Simulation summary

When CdBe4SSe4 (I-4m2) is calculated with PET-OMat-S (machine-learned potential) (remark: without LO-TO splitting), the highest-frequency Γ mode without LO–TO splitting is 578 cm-1.

We ran r2SCAN on H5K2Sc (P4/mmm) (in the K2AlH5 lattice) (remark: without LO-TO splitting) and found that its highest-frequency Γ mode without LO–TO splitting is 2132 cm-1.

We ran PBEsol on BaIn2O4 (Fd-3m) (at 3 GPa) (remark: without LO-TO splitting) and found that its highest-frequency Γ mode without LO–TO splitting is 597 cm-1.

We ran PBEsol on CrMn2Ni (Fm-3m) ((001)-plane biaxial strain: +3.6%) (remark: doubtful; without LO-TO splitting) and found that its highest-frequency Γ mode without LO–TO splitting is 270 cm-1.

When β-alane is calculated with r2SCAN (remark: without LO-TO splitting), the highest-frequency Γ mode without LO–TO splitting is 1996 cm-1.

When Ag2Sb4Sr3Zn2 (P-3m1) is calculated with PBEsol (remark: without LO-TO splitting), the highest-frequency Γ mode without LO–TO splitting is 179 cm-1.

We ran r2SCAN+U on Ag2MnO4Zn (P2/m) (remark: without LO-TO splitting) and found that its highest-frequency Γ mode without LO–TO splitting is 640 cm-1.

We ran r2SCAN+U on Fe2O14P4Sr (P-1) (remark: without LO-TO splitting) and found that its highest-frequency Γ mode without LO–TO splitting is 1234 cm-1.

We ran PET-OMat-S (machine-learned potential) on Ni2Sc3Zn (P4/mmm) ((100)-plane biaxial strain: -1.2%) (remark: without LO-TO splitting) and found that its highest-frequency Γ mode without LO–TO splitting is 262 cm-1.

We ran r2SCAN on BeCd4Se2Te3 (Cm) (remark: without LO-TO splitting) and found that its highest-frequency Γ mode without LO–TO splitting is 468 cm-1.

We ran PET-OMat-S (machine-learned potential) on Au9NiPt2 (C2/m) (remark: without LO-TO splitting) and found that its highest-frequency Γ mode without LO–TO splitting is 170 cm-1.

When As2BrCClSr2 (Cm) (uniaxial strain ∥ [010]: -1.5%, transverse dimensions constant) is calculated with HSE06 (remark: without LO-TO splitting), the highest-frequency Γ mode without LO–TO splitting is 1120 cm-1.

We ran PET-OMAD-S (machine-learned potential) on Y2Pt3PdZn2 (P3m1) (remark: without LO-TO splitting) and found that its highest-frequency Γ mode without LO–TO splitting is 195 cm-1.

When Zn2O(SO4) (C2/m) is calculated with r2SCAN (remark: has imaginary modes; without LO-TO splitting), the highest-frequency Γ mode without LO–TO splitting is 1196 cm-1.

We ran r2SCAN on zirconium nickel tin half-Heusler (remark: without LO-TO splitting) and found that its highest-frequency Γ mode without LO–TO splitting is 226 cm-1.

When HfIrCuIn (F-43m) is calculated with PET-OMAD-S (machine-learned potential) (remark: without LO-TO splitting), the highest-frequency Γ mode without LO–TO splitting is 166 cm-1.